Computed values

| Crystal | Space group | Case | Functional | Result |
|---|---|---|---|---|
| In7P6As | Imm2 | ε = -1.5% along [001], all other strain components zero | PBE | average nearest-neighbor distance 2.571 angstrom; shortest bond length from P to its first coordination sphere 2.562 angstrom; maximum first-shell bond length around phosphorus 2.574 angstrom |
| K2PdBr4 | P4/mmm | constrained to the K2PdCl4 lattice | r2SCAN | average nearest-neighbor distance 2.665 angstrom; mean first-shell distance at the Br site 2.441 angstrom |
| SiZrO4 | I-4m2 | -3.6% biaxial strain in the (001) plane, other dimensions held | PBE | average nearest-neighbor distance 1.805 angstrom; shortest bond length from O to its first coordination sphere 1.737 angstrom; maximum first-shell bond length around oxygen 1.830 angstrom |
| ZrNbBSi(11-20) | R3m | 3.4 Å thick film | PBE | average nearest-neighbor distance 2.245 angstrom; height difference between the highest and lowest nuclei in the film 2.551 angstrom; smallest interatomic separation 2.096 angstrom |
| TaNbCN | Cm | (010) surface, 4.5 Å film | PBE | average nearest-neighbor distance 2.096 angstrom; height difference between the highest and lowest nuclei in the film 2.830 angstrom; smallest interatomic separation 2.010 angstrom |
| CuAu-ordered InGaSb2 | - | constrained to the InAlSb2 lattice | PBEsol | average nearest-neighbor distance 2.715 angstrom; Ga-site bond length averaged over the 4 nearest neighbours 2.684 angstrom |
| wurtzite CdTe(10-10) | P63mc | 8.1 Å thick film | PBE | average nearest-neighbor distance 2.795 angstrom; height difference between the highest and lowest nuclei in the film 5.980 angstrom; smallest interatomic separation 2.749 angstrom |
| GaBPSb | P3m1 | +3% (0001) biaxial strain, out-of-plane dimension fixed | PBEsol | average nearest-neighbor distance 2.182 angstrom; shortest bond length from Ga to its first coordination sphere 2.379 angstrom; maximum first-shell bond length around gallium 2.379 angstrom |
| YPt5 | P6/mmm | constrained to the YCu5 lattice | PBEsol | average nearest-neighbor distance 2.533 angstrom; mean first-shell distance at the Pt site 2.471 angstrom |
| wurtzite GaN | P63mc | constrained to the AlN lattice | PBEsol | average nearest-neighbor distance 1.895 angstrom; Ga-site bond length averaged over the 4 nearest neighbours 1.895 angstrom |
| ZnSiN2(11-20) | R3m | 7.6 Å thick film | PBEsol | average nearest-neighbor distance 1.760 angstrom; height difference between the highest and lowest nuclei in the film 6.834 angstrom; smallest interatomic separation 1.637 angstrom |
| CuPt-ordered InAlP2 | R3m | constrained to the InGaP2 lattice | PBEsol | average nearest-neighbor distance 2.405 angstrom; Al-site bond length averaged over the 4 nearest neighbours 2.401 angstrom |
| BaIr2P2(1 0 1) | I4/mmm | 7.5 Å thick film | PBEsol | average nearest-neighbor distance 2.470 angstrom; height difference between the highest and lowest nuclei in the film 6.447 angstrom; smallest interatomic separation 2.237 angstrom |
| LiNbS3 | R3c | (11-20) surface, 6.3 Å film | PBE | average nearest-neighbor distance 2.327 angstrom; height difference between the highest and lowest nuclei in the film 5.458 angstrom; smallest interatomic separation 2.204 angstrom |
| Al2InN3 | P-3m1 | constrained to the Sc2InN3 lattice | PBEsol | average nearest-neighbor distance 2.230 angstrom; Al-site bond length averaged over the 6 nearest neighbours 2.208 angstrom |
| ReSSe | P-1 | isolated sheet, 1 ML | PBE+D3(BJ) | average nearest-neighbor distance 2.416 angstrom; thickness between the outermost atoms 3.794 angstrom; length of lattice vector a 6.439 angstrom; lattice constant b 6.548 angstrom |